CdAl4Sb4S (R3m), temperature: 300 by DFT (PBEsol) -> lattice thermal conductivity along c at 300 K by the Boltzmann equation in PBEsol 8.31 W/(m K)